## In4P3N (P-43m)
SCAN results
remark: doubtful: it includes the strain energy of another functional's geometry
mixing energy relative to InP and InN in the F-43m structure: 106.2 meV per atom